1. Fe2NiV in No. 123: r²SCAN bulk modulus B 173 GPa
2. ordered Ba0.75Sr0.25Pt2 in No. 160: r²SCAN bulk modulus B 119 GPa
3. GeLi2S4Sr in No. 121: r²SCAN bulk modulus B 45 GPa
4. Ge7S5Se2 in No. 12: GGA-PBEsol bulk modulus B 70 GPa
5. AlCu2S3 in No. 44: r²SCAN bulk modulus B 86 GPa
6. Ba2HfO4 in No. 139: r2SCAN+rVV10 bulk modulus B 124 GPa
7. GaNbNiRu in No. 119: r²SCAN bulk modulus B 221 GPa
8. FePd2Au in I4/mmm: r²SCAN bulk modulus B 178 GPa
9. Mg2AlSn in I4/mmm: GGA-PBEsol bulk modulus B 51 GPa
10. IrNZr3 in No. 63: r²SCAN bulk modulus B 184 GPa
11. CrGaSe8V3 in No. 160: r²SCAN bulk modulus B 61 GPa
12. GeLa8P5 in No. 82: r2SCAN+rVV10 bulk modulus B 69 GPa
13. PdCu2Ga in P4/mmm: HSE bulk modulus B 142 GPa
14. Al3Pt12Ta in No. 123: r²SCAN bulk modulus B 252 GPa
15. SrCrTeO6 in P-31c: r²SCAN bulk modulus B 105 GPa
16. AsBa3Be3H3P2 in No. 146: PET-OMAD-S (machine-learned potential) bulk modulus B 60 GPa